First-principles data

According to a dielectric-dependent hybrid with spin–orbit coupling, SrSn0.5Ti0.5O3/SrZr0.25Hf0.75O3 on PbZr0.75Ti0.25O3(001) (remark: this method failed a lab check: barrier for electrons) has an electron barrier from the first layer into the second of 1.072 eV.

At the HSE06 with spin–orbit coupling level, the MgS$_{1-x}$Se$_x$ (x = 0.0625)/Zn$_{0.9375}$Mg$_{0.0625}$S$_{0.75}$Te$_{0.25}$ interface on a (001) GaAs substrate shows an electron barrier from the first layer into the second of -0.465 eV, a hole barrier from the first layer into the second of -1.63 eV, a calculated first layer's gap of 4.35 eV and a calculated second layer's gap of 2.25 eV.

According to HSE06 with spin–orbit coupling, the In$_x$Ga$_{1-x}$As (x = 0.5)/In$_{0.4375}$Al$_{0.3125}$Ga$_{0.25}$As interface on a (001) InP substrate has an electron barrier from the first layer into the second of 0.299 eV, a hole barrier from the first layer into the second of 0.143 eV, a calculated first layer's gap of 0.652 eV and a calculated second layer's gap of 1.09 eV.